First-principles data

Task: estimate the r²SCAN+rVV10 result for LiVCl2F4 in I4/mmm.
Answer: calculated E_g (direct) 1.45 eV